DFT results

compound; symmetry; method; result; measured
CrRuCl6; R-3; r²SCAN+U; "density 3.25 g/cm³; energy above competing phases 0 meV/atom; states at Fermi level 0.16 per eV per atom"; -
cerium nickel boride (Ce3Ni13B2); P6/mmm; r2SCAN; "density 8.75 g/cm³; energy above competing phases 4 meV/atom; cohesive energy 5.09 eV/atom; states at Fermi level 0.88 per eV per atom"; -
BeGeN2; Pmc21; r2SCAN; "density 4.96 g/cm³; energy above competing phases -163 meV/atom; cohesive energy 5.08 eV/atom"; -
Y2NiSn6 intermetallic; Cmmm; r2SCAN; "density 7.23 g/cm³; energy above competing phases -10 meV/atom; cohesive energy 4.10 eV/atom; states at Fermi level 0.32 per eV per atom"; -
Na3PtH3Cl; Pmmm; r2SCAN; "density 4.15 g/cm³; energy above competing phases 36 meV/atom; cohesive energy 2.95 eV/atom; states at Fermi level 0.07 per eV per atom"; -
GdFeO3-type BiMnO3; -; r²SCAN+U; density 8.56 g/cm³; BiMnO3 (perovskite): density = 8.43 g/cm³ (from unit-cell volume)
PdICl; P21/c; r²SCAN+rVV10; "density 5.49 g/cm³; energy above competing phases 15 meV/atom; cohesive energy 2.88 eV/atom"; -
AgBeAsO4; R-3m; r²SCAN+rVV10; "density 4.73 g/cm³; energy above competing phases 71 meV/atom; cohesive energy 4.65 eV/atom"; -
zirconium manganese silicide (ZrMnSi2); Immm; r2SCAN; "density 5.67 g/cm³; cohesive energy 5.21 eV/atom; states at Fermi level 0.37 per eV per atom"; -
NaGe2As2; R-3m; r²SCAN+rVV10; "density 4.86 g/cm³; energy above competing phases 54 meV/atom; cohesive energy 3.28 eV/atom; states at Fermi level 0.29 per eV per atom"; -
zirconium ruthenium boride (ZrRu2B); Fm-3m; r2SCAN; "density 9.31 g/cm³; cohesive energy 6.10 eV/atom; states at Fermi level 0.87 per eV per atom"; -
yttrium rhodium telluride (YRhTe); P63mc; r²SCAN+rVV10; "density 8.20 g/cm³; cohesive energy 5.36 eV/atom; states at Fermi level 0.135 per eV per atom"; -
Ba2GdWO6; R-3; r²SCAN+U; "density 7.78 g/cm³; energy above competing phases 2 meV/atom"; -
yttrium nickel antimonide (Y5Ni2Sb); I4/mcm; r2SCAN; "density 5.81 g/cm³; cohesive energy 4.61 eV/atom; states at Fermi level 0.81 per eV per atom"; -
iron gold chloride (FeAu3Cl6); P312; r²SCAN+U+rVV10; density 6.28 g/cm³; -
VClF2; Ima2; r²SCAN+U; density 3.26 g/cm³; -